In experiments on NaBH4 (Fm-3m), the standard entropy is 101 J/(mol K) (298 K). r2SCAN gives NaBH4 (Pnma) a vibrational entropy S_vib at T = 50 K of 6.0 J/(mol K), a vibrational entropy S_vib at T = 100 K of 23.4 J/(mol K), a vibrational entropy S_vib at T = 200 K of 57.0 J/(mol K), a vibrational entropy S_vib at T = 298 K of 82.8 J/(mol K), a vibrational entropy S_vib at T = 600 K of 141.6 J/(mol K) and a vibrational entropy S_vib at T = 1000 K of 197.4 J/(mol K).

r2SCAN predicts that AuPd₅Mg₆ (#65) has an energy above hull (E_hull) of 2 meV/atom, a cohesive energy E_c of 3.55 eV/atom, an electronic DOS g(E_F) of 0.36 per eV per atom, a bare Sommerfeld coefficient of 10.1 mJ/(mol K²), a ρ of 7.57 g/cm^3 and a ΔH_f (incl. SOC) of -0.698 eV/atom.

PBEsol+DMFT at 600 K with a fixed double counting gives ZrTi2Mn3 (R3m) (double counting: fixed, bands: pbesol, kelvin: 600) a spectral weight on magnetic ions normalised to the total at the poorer edge of the DMFT energy gap, assigned 0 if there is no gap or a broad band sets it of 0.00 % and an electronic heat capacity coefficient by DMFT of 43.8 mJ/(mol K²).

r2SCAN predicts that HfPdAl2 (Cmcm) has an energy above hull (E_hull) of 47 meV/atom, a cohesive energy E_c of 5.11 eV/atom, an electronic DOS g(E_F) of 0.32 per eV per atom, a bare Sommerfeld coefficient of 3.04 mJ/(mol K²), a ρ of 8.40 g/cm^3 and a ΔH_f (incl. SOC) of -0.696 eV/atom.

r2SCAN gives Al₂CTe (#122) a heat capacity C_v at 50 K of 14.8 J/(mol K), a heat capacity C_v at 100 K of 37.2 J/(mol K), a heat capacity C_v at 200 K of 64.8 J/(mol K), a heat capacity C_v at 298 K of 78.4 J/(mol K), a heat capacity C_v at 600 K of 93.2 J/(mol K) and a heat capacity C_v at 1000 K of 97.2 J/(mol K).

r2SCAN+U predicts that CrAlLa₂O₆ (#12) has a vibrational entropy S_vib at T = 50 K of 12 J/(mol K), a vibrational entropy S_vib at T = 100 K of 46 J/(mol K), a vibrational entropy S_vib at T = 200 K of 123 J/(mol K), a vibrational entropy S_vib at T = 298 K of 192 J/(mol K), a vibrational entropy S_vib at T = 600 K of 342 J/(mol K) and a vibrational entropy S_vib at T = 1000 K of 464 J/(mol K).

r2SCAN gives AuAg₄Mg₅ (#123) an energy above hull (E_hull) of 6 meV/atom, a cohesive energy E_c of 2.64 eV/atom, an electronic DOS g(E_F) of 0.26 per eV per atom, a bare Sommerfeld coefficient of 6.2 mJ/(mol K²), a ρ of 6.96 g/cm^3 and a ΔH_f (incl. SOC) of -0.297 eV/atom.

r2SCAN gives Cu3(PO4)2 (P-1) a vibrational entropy S_vib at T = 50 K of 16 J/(mol K), a vibrational entropy S_vib at T = 100 K of 57 J/(mol K), a vibrational entropy S_vib at T = 200 K of 147 J/(mol K), a vibrational entropy S_vib at T = 298 K of 224 J/(mol K), a vibrational entropy S_vib at T = 600 K of 402 J/(mol K) and a vibrational entropy S_vib at T = 1000 K of 554 J/(mol K).

r2SCAN gives AlW₂V₅ (#139) an energy above hull (E_hull) of 42 meV/atom, a cohesive energy E_c of 5.50 eV/atom, an electronic DOS g(E_F) of 0.68 per eV per atom, a bare Sommerfeld coefficient of 12.88 mJ/(mol K²), a ρ of 9.58 g/cm^3 and a ΔH_f (incl. SOC) of -0.134 eV/atom.

PBEsol+DMFT predicts that a (001) surface slab of Sn₆Pd₄La (slab thickness of about 10 Å, indexed in the ordered cell, Sn atoms nearest the surface replaced with In) has a γ of 12.58 mJ/(mol K²).

r2SCAN gives La₄P₃O₄ (#38) an energy above hull (E_hull) of 0.0 meV/atom, a cohesive energy E_c of 6.15 eV/atom, an electronic DOS g(E_F) of 0.07 per eV per atom, a bare Sommerfeld coefficient of 1.8 mJ/(mol K²) and a ρ of 5.22 g/cm^3.

r2SCAN gives Pd₃Li₂Ge (#164) an energy above hull (E_hull) of 0.0 meV/atom, a cohesive energy E_c of 3.79 eV/atom, an electronic DOS g(E_F) of 0.54 per eV per atom, a bare Sommerfeld coefficient of 7.56 mJ/(mol K²) and a ρ of 8.39 g/cm^3.

r2SCAN+U gives cubic spinel cadmium dichromium tetraoxide (CdCr2O4) a vibrational entropy S_vib at T = 50 K of 6.3 J/(mol K), a vibrational entropy S_vib at T = 100 K of 25.2 J/(mol K), a vibrational entropy S_vib at T = 200 K of 72.1 J/(mol K), a vibrational entropy S_vib at T = 298 K of 117.6 J/(mol K), a vibrational entropy S_vib at T = 600 K of 221.2 J/(mol K) and a vibrational entropy S_vib at T = 1000 K of 305.2 J/(mol K).

r2SCAN predicts that Zr₄NSe₅ (#12) has an energy above hull (E_hull) of 98 meV/atom, a cohesive energy E_c of 5.59 eV/atom, an electronic DOS g(E_F) of 0.31 per eV per atom, a bare Sommerfeld coefficient of 7.3 mJ/(mol K²) and a ρ of 6.06 g/cm^3.

r2SCAN gives Al₄IrCo₃ (#123) an energy above hull (E_hull) of 15 meV/atom, a cohesive energy E_c of 5.12 eV/atom, an electronic DOS g(E_F) of 0.22 per eV per atom, a bare Sommerfeld coefficient of 4.16 mJ/(mol K²), a ρ of 8.30 g/cm^3 and a ΔH_f (incl. SOC) of -0.655 eV/atom.

PET-OMAD-S (machine-learned potential) gives Cu₂TaMg (#225) a lowest zone-center optical phonon frequency (negative if imaginary) of 131.9 cm-1, an α_V/3 (300 K) of 11.84 ppm/K, a Grüneisen constant γ at 300 K of 1.774, a C_p(300 K) of 95.28 J/(mol K) and an entropy at 298.15 K of 136.88 J/(mol K).

PBEsol+DMFT gives CoPt3Ni3 (R3m) a γ of 88.76 mJ/(mol K²).

PBEsol+DMFT predicts that AlVIr₂ (#225) (at the lattice parameters of Mn₂VAl) has a γ of 29.892 mJ/(mol K²).

r2SCAN gives LaNi2Ga2 (I4/mmm) an energy above hull (E_hull) of 54 meV/atom, a cohesive energy E_c of 4.30 eV/atom, an electronic DOS g(E_F) of 0.77 per eV per atom, a bare Sommerfeld coefficient of 9.05 mJ/(mol K²) and a ρ of 7.58 g/cm^3.

PBEsol+DMFT predicts that SnNiPt₃Ag₃ (#38) has a γ of 14.672 mJ/(mol K²).

r2SCAN predicts that YbNpP₂O₈ (#5) has an energy above hull (E_hull) of 26 meV/atom, a cohesive energy E_c of 6.07 eV/atom, an electronic DOS g(E_F) of 0.88 per eV per atom, a bare Sommerfeld coefficient of 25.0 mJ/(mol K²) and a ρ of 6.68 g/cm^3.

r2SCAN predicts that K₂CdC₂O₆ (#166) has a vibrational entropy S_vib at T = 50 K of 24 J/(mol K), a vibrational entropy S_vib at T = 100 K of 82 J/(mol K), a vibrational entropy S_vib at T = 200 K of 178 J/(mol K), a vibrational entropy S_vib at T = 298 K of 249 J/(mol K), a vibrational entropy S_vib at T = 600 K of 397 J/(mol K) and a vibrational entropy S_vib at T = 1000 K of 522 J/(mol K).

r2SCAN+rVV10 gives a-In₂O₃-ZnO-GeO₂ (21.1 mol% ZnO and 16.3 mol% GeO₂, balance In₂O₃) (remark: a learned potential made the glass) a vibrational entropy S_vib at 300 K of 2.68 k_B per atom and a ZPE of 61.6 meV/atom.

r2SCAN predicts that Bi₂PtS (#166) has an energy above hull (E_hull) of 134 meV/atom, a cohesive energy E_c of 3.52 eV/atom, an electronic DOS g(E_F) of 0.41 per eV per atom, a bare Sommerfeld coefficient of 3.88 mJ/(mol K²), a ρ of 11.15 g/cm^3 and a ΔH_f (incl. SOC) of -0.120 eV/atom.

PBEsol+DMFT gives T′-lanthanum copper oxide (La2CuO4) (#139) a γ of 2.821 mJ/(mol K²).

PBEsol+DMFT gives Ni3GaVSe8 (R3m) a γ of 20.90 mJ/(mol K²).

PET-OMAD-S (machine-learned potential) predicts that cristobalite-type BPO4 (I-4) has an entropy at 298.15 K of 65.04 J/(mol K).

r2SCAN+rVV10 predicts that Li₂CsCl₃ (#60) has a vibrational entropy S_vib at T = 50 K of 39.0 J/(mol K), a vibrational entropy S_vib at T = 100 K of 89.4 J/(mol K), a vibrational entropy S_vib at T = 200 K of 163.2 J/(mol K), a vibrational entropy S_vib at T = 298 K of 214.8 J/(mol K), a vibrational entropy S_vib at T = 600 K of 314.4 J/(mol K) and a vibrational entropy S_vib at T = 1000 K of 389.4 J/(mol K).

r2SCAN, quasi-harmonic to first order, at constant pressure, with the electrons' part, if any predicts that CuNbSi (#129) has a heat capacity at constant pressure at 300 K (r2SCAN) of 67.2 J/(mol K).

r2SCAN predicts that EuI₂O₆ (#15) has an energy above hull (E_hull) of 69 meV/atom, a cohesive energy E_c of 3.52 eV/atom, an electronic DOS g(E_F) of 0.45 per eV per atom, a bare Sommerfeld coefficient of 9.54 mJ/(mol K²), a ρ of 5.60 g/cm^3 and a ΔH_f (incl. SOC) of -1.089 eV/atom.

r2SCAN predicts that TiAu4Zn5 (P4/mmm) has an energy above hull (E_hull) of 52 meV/atom, a cohesive energy E_c of 2.80 eV/atom, an electronic DOS g(E_F) of 0.28 per eV per atom, a bare Sommerfeld coefficient of 6.5 mJ/(mol K²), a ρ of 12.36 g/cm^3 and a ΔH_f (incl. SOC) of -0.232 eV/atom.

r2SCAN gives NiYB₄ (#139) an energy above hull (E_hull) of 0.0 meV/atom, a cohesive energy E_c of 6.22 eV/atom, an electronic DOS g(E_F) of 0.28 per eV per atom, a bare Sommerfeld coefficient of 4.02 mJ/(mol K²) and a ρ of 5.28 g/cm^3.